DFT results

Cs2NaZrCl6 (#225) / r²SCAN+rVV10 / calculated E_g^dir 0.61 eV
Ba2PrInSe5 (#36) / hybrid DFT (HSE06) (remark: 4f levels left out) / calculated E_g^dir 1.90 eV
weissbergite (TlSbS2) (P-1) / hybrid DFT (HSE06) / calculated E_g^dir 1.88 eV / calculated fundamental gap including spin–orbit effects 1.82 eV / calculated smallest same-k valence-to-conduction gap with SOC 1.82 eV; vs expt.: smallest direct gap = 1.69 eV (300 K, reflectivity), band gap = 1.67 eV (direct)
Mg3NpO6 (#148) / hybrid DFT (HSE06) / calculated E_g^dir 4.26 eV
SrScNpO6 (#163) / DFT (r2SCAN) / calculated E_g^dir 1.47 eV / calculated fundamental gap including spin–orbit effects 1.20 eV
LiCeOSe (P4/nmm) / hybrid DFT (HSE06) / calculated E_g^dir 2.94 eV
NbMo2O6 (#102) / hybrid DFT (HSE06) / calculated E_g^dir 1.25 eV
K2TlBiF6 (#146) / hybrid DFT (HSE06) / calculated E_g^dir 5.60 eV / calculated fundamental gap including spin–orbit effects 4.68 eV / calculated smallest same-k valence-to-conduction gap with SOC 4.90 eV
NaLaBe2H8 (#147) / hybrid DFT (HSE06) / calculated E_g^dir 4.53 eV / calculated fundamental gap including spin–orbit effects 4.43 eV
WN2 (#194) / hybrid DFT (HSE06) / calculated E_g^dir 2.21 eV / calculated fundamental gap including spin–orbit effects 1.73 eV / D_calc 12.51 g/cm³ / decomposition energy (negative if stable) 92 meV/atom; vs expt.: WN2 (hexagonal): density = 7700 kg/m³
Ba2Cu3F12 (#2) / DFT (r2SCAN) / calculated E_g^dir 0.11 eV
Cu2PtZrO5 (Pnma) / DFT (r2SCAN) / calculated E_g^dir 1.15 eV
alpha-BeSO4 / hybrid DFT (HSE06) / calculated E_g^dir 9.35 eV
CsPHS3 (#8) / hybrid DFT (HSE06) / calculated E_g^dir 2.94 eV / calculated fundamental gap including spin–orbit effects 2.94 eV
CsPuRuO6 (#74) / r²SCAN+U / calculated E_g^dir 0.52 eV / calculated fundamental gap including spin–orbit effects 0.24 eV
Sr2CoHfO6 (Fm-3m) / hybrid DFT (HSE06) / calculated E_g^dir 2.33 eV / calculated fundamental gap including spin–orbit effects 2.31 eV
Zn19S18 (#115) / hybrid DFT (HSE06) / calculated E_g^dir 2.74 eV
Mg2TeS4 (Fdd2) / hybrid DFT (HSE06) / calculated E_g^dir 1.96 eV / calculated fundamental gap including spin–orbit effects 1.49 eV / calculated smallest same-k valence-to-conduction gap with SOC 1.72 eV
C26H22Br2N2O4 (#2) / hybrid DFT (HSE06) / calculated E_g^dir 4.51 eV / calculated fundamental gap including spin–orbit effects 4.43 eV
PtSiAs (#61) / DFT (r2SCAN) / calculated E_g^dir 0.31 eV / calculated fundamental gap including spin–orbit effects 0.29 eV
Tl2SiO5 (Pnnm) / hybrid DFT (HSE06) / calculated E_g^dir 2.08 eV
C8H4N8Tl2 (#15) / r²SCAN+rVV10 / calculated E_g^dir 3.23 eV / calculated fundamental gap including spin–orbit effects 3.03 eV
CaMg2P2 (#164) / hybrid DFT (HSE06) / calculated E_g^dir 3.19 eV / D_calc 2.32 g/cm³ / decomposition energy (negative if stable) -84 meV/atom
Ba6BiAs2P (P21/c) / r²SCAN+rVV10 / calculated E_g^dir 0.94 eV / calculated fundamental gap including spin–orbit effects 0.78 eV